Computed values

When CsBa$_{2}$I$_{5}$ (Immm, no. 71) is calculated with r²SCAN+rVV10 shifted to the HSE06 gap, the n$_{∞}$ is 1.88, the electronic dielectric constant is 3.54, the n(589 nm) is 1.93, the Δn(λ → ∞) is 0.042, the optical anisotropy Δn (589 nm) is 0.049 and the Abbe's number is 24. We ran r²SCAN+rVV10 shifted to the HSE06 gap on C$_{30}$H$_{28}$Co$_{2}$N$_{6}$O$_{10}$ (P$\bar{1}$, no. 2) and found that its n$_{∞}$ is 1.73, its electronic dielectric constant is 2.98, its n(589 nm) is 1.76, its Δn(λ → ∞) is 0.230, its optical anisotropy Δn (589 nm) is 0.254 and its Abbe's number is 30.